Simulation summary

Compound & Symmetry & Theory & Magnetic moment per atom [μB/atom] \\
\hline
lithium bismuth oxide Li4Bi2O5 & P2/c, No. 13 & r2SCAN & 0.00 \\
ScCo4Pd intermetallic & P6_3mc, No. 186 & r2SCAN & 1.14 \\
lanthanum nickel chromium oxide La2NiCrO6 & P-1, No. 2 & r²SCAN+U & 0.40 \\
strontium palladium oxide Sr2PdO3 & Immm, No. 71 & PBE & 0.00 \\
MgAu3 intermetallic & I4/mmm, No. 139 & PBE & 0.00 \\
Sc2SiCl2 & P-3m1, No. 164 & r²SCAN+rVV10 & 0.00 \\
PbB2O3F2 & P31m, No. 157 & r2SCAN & 0.00 \\
CdBiO2Cl & P2_1/m, No. 11 & r²SCAN+D4 & 0.00 \\
thorium cadmium carbide Th3CdC & Pm-3m, No. 221 & r2SCAN & 0.00 \\
Hg3O2Cl2 & P2_1/c, No. 14 & r²SCAN+rVV10 & 0.00 \\
radium magnesium molybdenum oxide Ra2MgMoO6 & P6_3mc, No. 186 & r²SCAN+rVV10 & 0.00 \\
iron nickel silicide Fe2Ni3Si & R-3m, No. 166 & r2SCAN & 1.24 \\
lead hafnium oxide Pb2HfO6 & Pbcn, No. 60 & HSE06+D3 & 0.00 \\
ZrBrCl & Pnma, No. 62 & r²SCAN+D3 & 0.00 \\
Na2Au2In intermetallic & R-3m, No. 166 & r2SCAN & 0.00 \\
lutetium beryllium aluminum carbide LuBeAlC2 & P3m1, No. 156 & r²SCAN+rVV10 & 0.00 \\
potassium cobalt arsenide KCo2As2 & I4/mmm, No. 139 & PBEsol & 0.00 \\
Cs2Pt3Po4 & Fmmm & r²SCAN+rVV10 & 0.00 \\
sodium copper indium iodide NaCu2InI6 & Cm, No. 8 & r²SCAN+rVV10 & 0.00 \\
barium platinum carbide BaPtC3 & R-3m, No. 166 & r2SCAN & 0.00 \\
tin osmium sulfide SnOsS & Pmn2_1, No. 31 & PBEsol & 0.00 \\
calcium chromium oxide CaCr2O4 & Fd-3m, No. 227 & r2SCAN & 0.86 \\
vanadium molybdenum chloride VMoCl6 & R-3, No. 148 & r²SCAN+U & 0.62 \\
RaBaNi2O6 & P-6m2 & r2SCAN & 0.00 \\